Simulation summary

We ran DFT-HSE06 on HfPd3Au2 in Cmmm and found that its unit cell volume (12 atoms) is 197.1 Å³.
We ran r²SCANh on W2Sb2O9 in Pbcn and found that its unit cell volume (52 atoms) is 715.0 Å³.
When SrPd4O8 in R-3m is calculated with DFT-PBEsol, the cell volume V (hexagonal axes, Z = 3) is 578.4 Å³ and the volume per atom is 14.83 Å³.
We ran DFT-r2SCAN on Ba3HfO5 in Aem2 and found that its volume of the conventional unit cell (Z = 16) is 2586 Å³ and its volume per atom is 17.96 Å³.
When NaLiPo in P4/nmm is calculated with r²SCAN+rVV10, the cell volume is 159.7 Å³ and the number of formula units Z is 2.
When Ba3BiAs4 in Immm is calculated with optB88-vdW, the unit-cell volume (16 atoms) is 558.0 Å³.
When Ba2S3 in I4_1md is calculated with r²SCAN+rVV10, the volume of the conventional unit cell is 569.2 Å³ and the number of atoms in the cell is 20.
When In4N2PAs in Cm is calculated with optPBE-vdW, the unit cell volume (16 atoms) is 350.4 Å³.
When BiH3 in Pm-3m is calculated with PET-OMat-S (machine-learned potential), the unit-cell volume is 75.01 Å³, the number of formula units Z is 1 and the volume per atom is 18.75 Å³.
We ran DFT-PBEsol on Ba6AgIn in P-6m2 and found that its cell volume is 325.8 Å³ and its number of formula units Z is 1.
We ran DFT-PBEsol on SnWO5 in I4mm and found that its unit-cell volume is 259.4 Å³ and its number of formula units Z is 2.
We ran DFT-r2SCAN on Li31Cu(CN2)16 in I-42m and found that its cell volume is 1864 Å³, its number of atoms in the cell is 160 and its volume per atom is 11.65 Å³.
We ran r²SCAN+rVV10 on CdInGaTeSe3 in P1 and found that its unit cell volume is 203.3 Å³, its number of atoms in the cell is 7 and its volume per atom is 29.04 Å³.
We ran DFT-PBEsol on CoPb2 in Fddd and found that its unit cell volume is 978.2 Å³ and its number of formula units Z is 16.
We ran vdW-DF2 on black P in Cmce and found that its cell volume V (8 atoms) is 181.3 Å³ and its volume per atom is 22.67 Å³.
When AgSb in I4_1/amd is calculated with DFT-r2SCAN, the cell volume (8 atoms) is 180.8 Å³.
When Ca5Mg4In in R-3m is calculated with DFT-r2SCAN, the unit cell volume (hexagonal axes) is 912.3 Å³ and the number of atoms in the cell is 30.
We ran PBE+D3(BJ) on Sn2W2S7Se in P3m1 and found that its unit cell volume is 238.0 Å³, its number of formula units Z is 1 and its volume per atom is 19.83 Å³.
We ran DFT-r2SCAN on Ca5ZnO6 in C2/m and found that its volume of the conventional unit cell (24 atoms) is 313.7 Å³ and its volume per atom is 13.07 Å³.
When Ga5P2As3 in Imm2 is calculated with DFT-r2SCAN, the unit cell volume is 433.8 Å³, the number of formula units Z is 2 and the volume per atom is 21.69 Å³.
When K5Ge2Se5 in P-1 is calculated with r²SCAN+rVV10, the conventional cell volume is 741.4 Å³, the number of atoms in the cell is 24 and the volume per atom is 30.89 Å³.
When HfSnS4 in Pc is calculated with SevenNet-l3i5 (machine-learned potential), the cell volume V (Z = 2) is 250.3 Å³.
We ran PBE+D3(BJ) on SbNbO4 in P-6m2 and found that its volume of the conventional unit cell is 78.02 Å³, its number of formula units Z is 1 and its volume per atom is 13.00 Å³.
We ran r²SCAN+U on Ti2O3 (titanium(III) oxide) in Pbcn and found that its unit-cell volume (20 atoms) is 209.0 Å³.